DFT results

According to r2SCAN meta-GGA, Sc2Mg2CuAuZn2 (P-4m2) has a wavelength (dip in reflectance) of 460 nm and a reflectance (dip in reflectance) of 33 %. According to r²SCAN+rVV10 with HSE06 band edges, the cubic PbS(110)/monoclinic ScTaO4(110) interface has a valence offset (film less substrate) of 3.39 eV and a conduction offset (film less substrate) of -1.96 eV. According to r2SCAN meta-GGA, FeCo14Ir (Amm2) has a formation energy of 0.01 eV per atom. At the DFT (PBEsol) level, Mn2PtNi3 (P4/mmm) shows a net magnetic moment of 1.30 μB per atom. At the r2SCAN meta-GGA level, CaY3Pt4 (Pm) shows an elastic constant (C44) of 46.1 GPa, an elastic constant (C55) of 33.7 GPa, an elastic constant (C66) of 48.7 GPa, an elastic constant (C15) of 0.8 GPa, an elastic constant (C25) of 4.5 GPa and an elastic constant (C35) of 0.6 GPa. According to r²SCAN+rVV10, Na3Se4 (P1) has a formation energy of -0.83 eV per atom. According to r2SCAN meta-GGA, TbRhGe (Pnma) has a unscreened plasma energy of free electrons of 3.08 eV, a least unscreened plasma energy over polarisations of 2.69 eV, a lowest plasmon of 16.11 eV, a sunlight absorbed by an opaque piece of 50 %, a daylight through a 10 nm film of 29 % and a width of hyperbolic range of 0.00 eV. According to r2SCAN meta-GGA, Ir4Ge5 (P21/m) has a states at Fermi level with spin-orbit coupling of 0.17 per eV per atom. According to DFT (PBEsol), InAl3P2As2 (Cmm2) (remark: without LO-TO splitting) has a highest zone-center phonon frequency of 406 cm⁻¹. According to HSE06 hybrid DFT, Ba2CrHO3 (Immm) has a calculated band gap of 2.48 eV. According to r²SCAN with HSE06 band edges, aluminum on the magnesium site in ordered Mg0.25Zn0.75O (Pmn21) (growth conditions most conducive to defect formation) has a formation energy with Fermi level at valence band top (charge +1) of -2.71 eV and a formation energy with Fermi level at valence band top (charge 0) of 0.44 eV. According to r2SCAN meta-GGA, Hf2NbGa (P4/mmm) has a plasma frequency of 4.71 eV, a rms Fermi velocity of 4.16 ×10⁵ m/s, a resistivity times mean free path of 9.69 ×10⁻¹⁶ Ω m², a lowest plasma frequency of 2.94 eV, a highest plasma frequency of 5.39 eV and a resistivity times mean free path along best axis of 7.59 ×10⁻¹⁶ Ω m². At the PBEsol+DMFT level, Ti2Sn (I4/mmm) (fixed Hf2Sn cell) shows a largest lasting moment of a d shell in the paramagnet of 0.263 μB, a largest instantaneous moment of a d shell of 1.708 μB and a mass enhancement of the quasiparticles of 1.293. According to r²SCAN+rVV10 with HSE06 band edges, the cubic GaP(110)/orthorhombic SrN6(001) interface has a valence offset (film less substrate) of 2.41 eV and a conduction offset (film less substrate) of -0.294 eV. At the r2SCAN meta-GGA level, YIrO5(110) (C2/c) (terminated by O over O and Y) shows a work function of 6.60 eV. According to r2SCAN meta-GGA, YPd2Ga3 (Cmcm) has an interband ε2 (0.5 eV) of 57, an interband ε2 (0.75 eV) of 44, an interband ε2 (1 eV) of 32, an interband ε2 (1.25 eV) of 27, an interband ε2 (1.5 eV) of 22 and an interband ε2 (2 eV) of 16. According to DFT (PBEsol), Ga2S2Se (Cc) ((001) biaxial strain, ε_∥ = -3%, ε_⊥ = 0) has an energy relative to the unstrained cell of 10.47 meV/atom and a mean in-plane stress, positive in tension of -2.787 GPa. According to r2SCAN meta-GGA, RaGa2 (P6/mmm) has a plasma frequency of 2.65 eV, a rms Fermi velocity of 3.64 ×10⁵ m/s, a resistivity times mean free path of 30.2 ×10⁻¹⁶ Ω m², a lowest plasma frequency of 2.11 eV, a highest plasma frequency of 2.88 eV and a resistivity times mean free path along best axis of 26.8 ×10⁻¹⁶ Ω m². At the r²SCAN+rVV10 level, AlCl4 (C2/m) shows a mean phonon frequency (Al) of 309 cm-1 and a mean phonon frequency (Cl) of 187 cm-1. According to HSE06 hybrid DFT, the XPS Mn 2p3/2 signal of K2BaMnV2O8 (P-3m1) has a binding energy from the valence band top of 637.67 eV. At the r²SCAN+rVV10 shifted to the HSE06 gap level, Ca5Sb2P (Pnma) shows a refractive index at 589 nm (along a) of 3.32, a refractive index at 589 nm (along b) of 3.77 and a refractive index at 589 nm (along c) of 3.52. At the r²SCAN shifted to the HSE06 gap level, 2-MnP4 shows a refractive index at long wavelengths of 3.68, an electronic permittivity of 13.6, a refractive index at 589 nm of 4.29, a birefringence at long wavelengths of 0.118, a birefringence at 589 nm of 0.462 and an onset of direct absorption at 1 per μm of 1.77 eV. At the r2SCAN meta-GGA level, K2ThNpO6 (Fm-3m) shows a sizes of spin moments (with spin-orbit coupling, Np) of 0.96 μB. According to r2SCAN meta-GGA, Sr2CaO3 (P-3m1) has a volume of 16.0 Å³ per atom. According to r2SCAN meta-GGA, Pd5Cu (C2/m) has a log moment slope with log volume of 1.32 and a hydrostatic bulk modulus of 179 GPa. According to rVV10, La2ScSbTe6 (Cm) has a mean electron effective mass of 0.57 electron masses. According to r2SCAN meta-GGA, LaCoC2 (P41) has a states at the Fermi level of 0.067 per eV per atom. According to r2SCAN meta-GGA, MnPd2Sn4 (R-3m) has a states at Fermi level with spin-orbit coupling of 0.36 per eV per atom. According to r2SCAN meta-GGA, SrNi2B2 (Cmcm) (remark: metallic, and in good metals electrons carry most of the heat) has a bulk over shear modulus of 2.18, a longitudinal sound speed of 5.55 km/s, a transverse sound speed of 2.96 km/s, a mean sound speed of 3.31 km/s, a Debye temperature of 400 K and a minimum lattice thermal conductivity of 1.1 W/(m K). At the r2SCAN meta-GGA level, half-Heusler TmNiSb shows an elastic constant (C11) of 214 GPa, an elastic constant (C12) of 49.4 GPa and an elastic constant (C44) of 59.4 GPa. According to r2SCAN meta-GGA, LiCo5S8 (F-43m) (temperature: 600 K) has a median free path (heat carriers) of 72 nm, a median speed (heat carriers) of 3.1 km/s and a median lifetime (heat carriers) of 16 ps. At the r2SCAN meta-GGA level, a slab cut parallel to the (110) plane of MoP (~8 Å thick) shows a work function of 4.41 eV.